Crystal, Space group, Functional, Remark, Magnetic moment [μB/atom], experiment
tetragonal MoFe4Al8, I4/mmm, r2SCAN meta-GGA, -, 0.5, -
orthorhombic TaNbSe2Cl2, Pmn2_1, r2SCAN meta-GGA, -, 0.0, -
AgGaSi2As4, I-4, r2SCAN+rVV10, -, 0.0, -
rhombohedral Li3H2, R-3m, rev-vdW-DF2, -, 0.0, -
orthorhombic NdTaO4, Cmc2_1, r2SCAN meta-GGA, 4f moments left out, 0.0, -
VWSi, F-43m, PBE+rVV10L, -, 0.3, -
monoclinic Cs4AuTlSn3, Cc, GGA-PBE, -, 0.0, -
orthorhombic Ti2N2BrCl, Pmm2, r2SCAN+D3, -, 0.0, -
Y4Nb3O12(AsO4), P-4, r2SCAN+rVV10, -, 0.0, -
triclinic CaZnSi3O8, P-1, r2SCAN meta-GGA, -, 0.0, -
cubic TiVF6, Fm-3m, HSE06 hybrid DFT, -, 0.0, -
hexagonal NbC, P6_3/mmc, r2SCAN meta-GGA, -, 0.0, -
orthorhombic SrMgF4, Cmc2_1, HSE06 hybrid DFT, -, 0.0, -
tetragonal PtZnSi, P4/nmm, r2SCAN meta-GGA, -, 0.0, -
orthorhombic PtSiO4, Cmcm, GGA-PBE, -, 0.0, -
CaBe2Ge2, P-3m1, r2SCAN meta-GGA, -, 0.0, -
formic acid (CH2O2), Pna2_1, r2SCAN+rVV10, -, 0.0, -
cubic Li2MgHg, F-43m, r2SCAN meta-GGA, -, 0.0, -
ScFeP, Pnma, r2SCAN+rVV10, -, 0.7, -
NaLa2TaO6, P21/c, GGA-PBE, -, 0.0, -
orthorhombic NpO3F, Immm, r2SCAN+rVV10, -, 0.0, -
tetragonal Hf2CoGa8, P4/mmm, r2SCAN meta-GGA, -, 0.0, -
monoclinic Cr3Te4, C2/m, r2SCAN meta-GGA, -, 1.4, saturation moment per atom = 0.986 μB (monoclinic)
cubic SmTl3, Pm-3m, GGA-PBE, 4f moments left out, 0.0, -
orthorhombic NbAuGe, Pnma, r2SCAN meta-GGA, -, 0.0, -
cubic ScVF6, Fm-3m, r2SCAN meta-GGA, -, 0.0, -
orthorhombic Sc3Co, Cmcm, DFT-LDA, -, 0.0, -
orthorhombic Ba2CuO3, Immm, r2SCAN meta-GGA, -, 0.0, -
monoclinic Y4N2S3, C2/m, r2SCAN+rVV10, -, 0.0, -
YPtZn, Pnma, r2SCAN+rVV10, -, 0.0, -
Ge2O3, R-3, r2SCAN meta-GGA, -, 0.0, -
tarbuttite (Zn2(PO4)(OH)), -, r2SCAN+D4, -, 0.0, -